Computed values

* orthorhombic Au3LaZn2 (Cmcm): r²SCAN reflectivity (450 nm) 52 %, reflectivity (550 nm) 58 %, reflectivity (633 nm) 59 %, reflectivity (650 nm) 59 %
* HfGa3 (I4/mmm): r²SCAN reflectivity (450 nm) 63 %, reflectivity (550 nm) 62 %, reflectivity (633 nm) 60 %, reflectivity (650 nm) 60 %
* PtAu2 (I4/mmm): r²SCAN reflectivity (450 nm) 57 %, reflectivity (550 nm) 61 %, reflectivity (633 nm) 65 %, reflectivity (650 nm) 66 %
* cubic GaNiV6 (Pm-3): r²SCAN reflectivity (450 nm) 59 %, reflectivity (550 nm) 66 %, reflectivity (633 nm) 68 %, reflectivity (650 nm) 69 %
* monoclinic Pd4PtTi2 (C2/m): r²SCAN reflectivity (450 nm) 59 %, reflectivity (550 nm) 57 %, reflectivity (633 nm) 57 %, reflectivity (650 nm) 57 %
* orthorhombic AgAuMg (Imm2): r²SCAN reflectivity (450 nm) 57 %, reflectivity (550 nm) 88 %, reflectivity (633 nm) 90 %, reflectivity (650 nm) 90 %
* orthorhombic Rh2Ti (Cmmm): r²SCAN reflectivity (450 nm) 62 %, reflectivity (550 nm) 62 %, reflectivity (633 nm) 62 %, reflectivity (650 nm) 62 %
* orthorhombic AlHfTi4 (Cmmm): r²SCAN reflectivity (450 nm) 53 %, reflectivity (550 nm) 56 %, reflectivity (633 nm) 58 %, reflectivity (650 nm) 58 %